Computed values

Q: What does r2SCAN and r2SCAN+rVV10 give for Ag2Ga2TeSe3 (C2)?
A: The electronic permittivity is 8.30, the ionic permittivity is 2.64, the refractive index is 2.88, the birefringence is 0.042, the reflectance below the gap is 0.235 and the electronic polarisability is 34.9 Å³ per formula unit.

Q: What does r2SCAN+U give for CoCu₃O₆ (Cmmm)?
A: The bulk modulus is 183 GPa.

Q: What does r2SCAN+rVV10 give for NbFeS₅ (P2₁/m) (at 300 K) (remark: metallic, and in good metals electrons carry most of the heat; the lattice part leaves out scattering by electrons, so may be too high)?
A: The lattice thermal conductivity is 4.9 W/(m K), the isotopically pure lattice thermal conductivity is 5.0 W/(m K), the lattice thermal conductivity in 100 nm grains is 3.5 W/(m K), the lattice thermal diffusivity is 2.6 mm²/s, the isochoric heat capacity is 1.93 MJ/(m³ K) and the heat capacity weighted anharmonic linewidth percent of frequency is 1.7.

Q: What does r²SCAN give for Ca3Au2As (P-3m1)?
A: The permittivity at 633 nm (ε1) is 5.6 and the permittivity at 633 nm (ε2) is 19.

Q: What does r²SCAN give for Sc3TiNb3N8 (R-3m) (remark: metallic, and in good metals electrons carry most of the heat)?
A: The bulk over shear modulus is 1.41, the longitudinal sound speed is 9.20 km/s, the transverse sound speed is 5.56 km/s, the mean sound speed is 6.14 km/s, the Debye temperature is 816 K and the minimum lattice thermal conductivity is 2.3 W/(m K).

Q: What does r2SCAN with HSE06 band edges give for F replacing Se (F_Se) in AlZn₂CuSe₄ (I4̄2m)?
A: The transition level above valence band (+1/-1) is 1.64 eV and the transition level below conduction band (+1/-1) is 0.59 eV.

Task: estimate the GGA-PBEsol result for HgCaO₂ (P6₃/mmc).
Answer: hole mass (harmonic mean over directions) 1.171 m_e, shear modulus (Hill average) 18.20 GPa, Young's modulus (Hill average) 50.53 GPa, elastic constant C11 95.77 GPa and elastic constant C12 38.60 GPa

Task: estimate the r2SCAN+rVV10 result for Y₂CaO₂ (I4/mmm).
Answer: shear modulus 25 GPa and Young's modulus 64 GPa

Q: What does r2SCANh give for Cr₃O₅ (C2/c)?
A: The magnetic moment is 0.00 μB/atom.

Task: estimate the GGA-PBEsol result for A15 PtV₃ (-0.75% uniaxial strain along [110]) (remark: without LO-TO splitting).
Answer: highest zone-center phonon 296 cm-1

Q: What does r²SCAN give for Ag₂CaF₅ (Pbcn)?
A: The states at the Fermi level is 0.13 per eV per atom.

Q: What does r²SCAN give for Ru₂YGeSi (I4mm)?
A: The mean Bader basin volume (Y) is 15.1 Å³, the mean Bader basin volume (Ru) is 19.6 Å³, the mean Bader basin volume (Ge) is 17.4 Å³ and the mean Bader basin volume (Si) is 13.7 Å³.

Q: What does r²SCAN give for TaNbInC (P-3m1)?
A: The states at the Fermi level is 0.41 per eV per atom.

Q: What does r2SCAN+rVV10 with HSE06 band edges give for the hexagonal TlInS₂(101̄2)/tetragonal BaTiO₃(100) heterointerface, lattice match 2?
A: The valence offset (film less substrate) is 1.66 eV and the conduction offset (film less substrate) is -0.837 eV.

Task: estimate the the learned potential PET-MAD, at its own relaxed structure and not DFT's result for Cu₁₁Ca₂N (Pmmm).
Answer: volume in a learned potential, at its own relaxed structure 14.17 Å³ per atom, formation energy in a learned potential, at its own relaxed structures -0.093 eV per atom and energy above rivals in a learned potential, at its own relaxed structures 100 meV per atom

Q: What does r²SCAN give for ThCr2Si2-type Ni₂LaAs₂ (-0.75% biaxial strain in the (001) plane)?
A: The strain normal to the (001) plane is 1.681 %.

Task: estimate the r²SCAN result for LaRh2Sn2 (P4/nmm).
Answer: plasma energy 4.0 eV, root mean square Fermi speed 0.45 ×10⁶ m/s, states of both spins at Fermi level 0.64 per eV per atom, electron phonon coupling lambda 0.54, transport electron phonon coupling 0.56 and phonon energy below which half of the transport coupling lies 9.0 meV

Q: What does r²SCAN give for Rh₆B₂P (C2/m)?
A: The states at the Fermi level per eV per atom of its element (Rh 4d) is 0.48, the states at the Fermi level per eV per atom of its element (B 2p) is 0.063 and the states at the Fermi level per eV per atom of its element (P 3p) is 0.078.

Task: estimate the r²SCAN result for Rh₂LaSrO₆ (Imm2).
Answer: states at the Fermi level per eV per atom of its element (Sr 4d) 0.039, states at the Fermi level per eV per atom of its element (La 5d) 0.066, states at the Fermi level per eV per atom of its element (La 4f) 0.019, states at the Fermi level per eV per atom of its element (Rh 4d) 1.13 and states at the Fermi level per eV per atom of its element (O 2p) 0.25

Task: estimate the r2SCAN+rVV10 result for C8H7NdO9 (P-1).
Answer: shear modulus 21.7 GPa, Young's modulus 55.0 GPa, Poisson ratio 0.27, density 2.74 g/cm³, hydrostatic bulk modulus 38.5 GPa and universal anisotropy index 1.8

Q: What does SevenNet-0+D3(BJ) (machine-learned potential) give for C₁₀Br₈N₂ (P2₁/c) (remark: without LO-TO splitting)?
A: The highest zone-center phonon is 2069 cm-1.

Q: What does r²SCAN give for PtNi₂Co (I4̄m2)?
A: The site moments (Co) is 2.07 μB and the site moments (Pt) is 0.40 μB.

Task: estimate the r2SCAN+rVV10 result for Bi₂Ba₅ (C2/c).
Answer: gap slope with pressure -53.2 meV/GPa, calculated gap slope with log volume 0.95 eV, calculated least direct gap slope with log volume 1.04 eV, log moment slope with log volume 0.12 and hydrostatic bulk modulus 17.8 GPa

Q: What does GGA-PBEsol give for CoFeMn₂C₄ (I4̄)?
A: The magnetic moment is 0.12 μB/atom.